Computed values

Crystal	Space group	System	Method	Remark	Result
Nd2CoGe2	C2/m	-	r²SCAN	-	formation energy -0.71 eV per atom
tetragonal ordered Cd₀.₅Zn₀.₅Se	I-42d	Li_{Cd}	r2SCAN+rVV10 with HSE06 band edges	-	(0/-1) CTL above the VBM 0.07 eV; (0/-1) CTL below the CBM 1.83 eV
cubic NaSrHfSbO₆	F-43m	-	r2SCAN with spin–orbit coupling	-	spin-orbit splitting energy Δ_0 of the valence band 0.018 eV; SOC-induced valence-band spin splitting 0.00 meV; spin-orbit-induced spin splitting in the conduction band 0.00 meV
tetragonal YRu₂As₂ (yttrium ruthenium arsenide)	I4/mmm	-	r²SCAN	-	PDOS(E_F) of yttrium 4d orbitals per eV per atom of Y 0.50; PDOS(E_F) of ruthenium 4d orbitals per eV per atom of Ru 0.51; PDOS(E_F) of arsenic 4s orbitals per eV per atom of As 0.024; PDOS(E_F) of arsenic 4p orbitals per eV per atom of As 0.14
monoclinic HfZr₂Pd₄P₄ (hafnium zirconium palladium phosphide)	Pm	-	r²SCAN	-	volume per atom 16.8 Å³ per atom
hexagonal La₃PdSn₃Ge₂ (lanthanum palladium tin germanide)	P-62m	-	r²SCAN	-	Ge NQCC (absolute value) 71.0 MHz; highest NQR transition frequency for Ge 11.8 MHz
Ca5Si2O8(SO4)	Pnma	-	r²SCAN	-	c_V(298 K) 0.727 kJ/(kg K)
orthorhombic Ti-Nb-Mo-Al compound TiNbMo₃Al₃	Pmm2	+3% [100]/[001] shear strain	r²SCAN	-	mean nearest-neighbour distance 2.677 Å; shortest Mo–neighbor distance in the first coordination shell 2.638 Å; first-shell Mo bond distance (max.) 3.382 Å
monoclinic barium germanate	C2/c	-	r²SCAN	-	electron effective mass 0.45 mₑ
tetragonal Mg₂RuO₄ (magnesium ruthenium oxide)	P4₁22	-	r²SCAN	-	compression modulus 164 GPa
Mg6IrBi2	P-62m	-	r²SCAN	-	reflectance at 450 nm 47 %; reflectance at 550 nm 51 %; reflectance at 633 nm 49 %; reflectance at 650 nm 49 %
tetragonal Zr₂TiNbGe₂ (zirconium titanium niobium germanide)	P-4m2	-	PET-OMat-S (machine-learned potential)	without LO-TO splitting	highest optical phonon frequency at Γ 313 cm^-1
tetragonal CaAgScF₆ (calcium silver scandium fluoride)	P4₂nm	CB electrons	r2SCAN with spin–orbit coupling	-	thermopower S with 1e+18 carriers/cm³ at 300 K -443 μV/K; thermopower S with 1e+19 carriers/cm³ at 300 K -249 μV/K; thermopower S with 1e+20 carriers/cm³ at 300 K -90 μV/K
orthorhombic MgTi₃N (magnesium titanium nitride)	Cmcm	-	r²SCAN	-	average QTAIM atomic volume of Mg 7.6 Å³; average QTAIM atomic volume of Ti 18.0 Å³; average QTAIM atomic volume of N 13.8 Å³
CaLaAu10	Pmmm	-	r²SCAN	-	D(E_F) 0.43 per eV per atom
orthorhombic SnSbF₅	Pbcm	-	r2SCAN+rVV10	-	phonon cutoff frequency 564 cm^-1; frequency of the uppermost LO branch as q → 0 564 cm^-1; mean phonon frequency 213 cm^-1; Debye temperature Θ_D based on the mean phonon frequency ⟨ω⟩ 409 K; max. phononic bandgap width 12 cm^-1; energy of zero-point lattice vibrations 39.7 meV per atom
hexagonal sodium antimonide	-	-	r2SCAN with spin–orbit coupling	The undoped crystal's own electrons and holes change the coefficient by 10 μV/K or more up to 10¹⁸ per cm³ at 900 K, and the second set's often at heavier doping and lower temperature too. Those values hang on the gap, and on giving electrons and holes the same relaxation time. r2SCAN usually makes a gap too narrow. HSE06 gives these bands a gap of 0.85 eV	intrinsic Seebeck coefficient at 600 K with DOS scattering -708 μV/K; intrinsic Seebeck coefficient at 900 K with DOS scattering -462 μV/K
CuInSb2Se5	Cmc21	-	r2SCAN with spin–orbit coupling	-	SOC-induced valence-band spin splitting 0.00 meV; spin-orbit-induced spin splitting in the conduction band 0.00 meV; linear spin-splitting coefficient of the conduction band 0.19 eV Å
monoclinic KTlMnBr₄ (potassium thallium manganese bromide)	P2₁/m	-	r2SCAN+U+rVV10	-	max. atomic-sphere spin moment m_s 4.39 μ_B
hexagonal Ti₆Cr₆SnGe₅ (titanium chromium tin germanide)	P-62m	-	r²SCAN	-	volume per atom 15.7 Å³ per atom
tetragonal NaCu₂AmF₈ (sodium copper americium fluoride)	I422	-	r2SCAN+U	-	mean Bader charge on sodium atoms 0.92 e; mean Bader charge on copper atoms 1.41 e; mean Bader charge on americium atoms 2.36 e; mean Bader charge on fluorine atoms -0.76 e
monoclinic titanium trisulfide	P2₁/m	-	r2SCAN with spin–orbit coupling	The undoped crystal's own electrons and holes change the coefficient by 10 μV/K or more up to 10¹⁹ per cm³ at 600 K and up to 10¹⁹ at 900 K, and the second set's often at heavier doping and lower temperature too. Those values hang on the gap, and on giving electrons and holes the same relaxation time. r2SCAN usually makes a gap too narrow. HSE06 gives these bands a gap of 1.08 eV	electrical conductivity divided by relaxation time (undoped, third-best conducting axis, 300 K) 3e-05 ×10¹⁸ per Ω m s; electrical conductivity divided by relaxation time (undoped, third-best conducting axis, 600 K) 0.0075 ×10¹⁸ per Ω m s; electrical conductivity divided by relaxation time (undoped, third-best conducting axis, 900 K) 0.055 ×10¹⁸ per Ω m s
tetragonal TiGeVO₆	P4₂nm	-	r2SCAN+U	-	volume per atom 9.9 Å³ per atom
LaY3Au4	R-3m	-	r²SCAN	-	CIELAB lightness 74; CIE 1976 a* coordinate 3; CIELAB b* (+ yellow, − blue) 1; C* value in CIELAB color space 4
hexagonal calcium hydroxychloride	P6₃mc	Li_{Ca}, at the chemical potential limit most favorable to the defect	r2SCAN with HSE06 band edges	-	E_f(q = +1, E_F = E_VBM) 1.36 eV; E_f(q = 0, E_F = E_VBM) 2.71 eV; E_f(q = -1, E_F = E_VBM) 3.69 eV
YSn3	Cmcm	-	r²SCAN	-	plasma frequency 4.64 eV; Fermi velocity v_F (rms) 7.96 ×10⁵ m/s; resistivity–mean free path product (ρλ) 19.6 ×10⁻¹⁶ Ω m²; lowest plasma frequency ω_p 3.01 eV; maximum plasma energy ħω_p 5.34 eV; electrical resistivity times electron mean free path (ρ·λ) for transport along the best axis 15.4 ×10⁻¹⁶ Ω m²
orthorhombic La-Mg compound LaMg	Cmcm	same cell size and shape as LaIn	HSE06	-	lowest q = 0 optical phonon frequency ν_opt (minus sign if imaginary) 52.72 cm^-1
tetragonal ordered Ba₀.₂₅Ca₀.₇₅Se(110) slab	P4/mmm	6.1 Å thick	rev-vdW-DF2	-	theoretical band gap 2.19 eV
trigonal MgSb₄Te₇	P-3m1	-	r2SCAN+rVV10	-	cohesive energy 2.82 eV per atom; ρ 6.11 g/cm3; formation energy E_f calculated with spin–orbit coupling (SOC) -0.264 eV per atom
RaCo3V2O8(OH)2	R-3m	-	r2SCAN+U	-	theoretical band gap 2.59 eV
monoclinic RbAuI₃ (rubidium gold iodide)	C2/m	-	r2SCAN with spin–orbit coupling	The undoped crystal's own electrons and holes change the coefficient by 10 μV/K or more up to 10¹⁹ per cm³ at 600 K and up to 10²⁰ at 900 K, and the second set's often at heavier doping and lower temperature too. Those values, of which some even have their sign reversed, hang on the gap, and on giving electrons and holes the same relaxation time. r2SCAN usually makes a gap too narrow. HSE06 gives these bands a gap of 0.79 eV	intrinsic Seebeck coefficient at 300 K -295 μV/K; intrinsic Seebeck coefficient at 600 K -230 μV/K; intrinsic Seebeck coefficient at 900 K -198 μV/K
monoclinic NiV₂S₄ (nickel vanadium sulfide)	C2/m	(40-1) facet, terminated by S over V	r²SCAN	-	directionally averaged tensile surface stress 2.1 N/m